DFT results

formula  space group  method  unit-cell volume (16 atoms) [Å³]  volume per atom [Å³]
AuAl  I4/mcm, no. 140  PET-MAD-S 1.6 (machine-learned potential)  369.1  23.07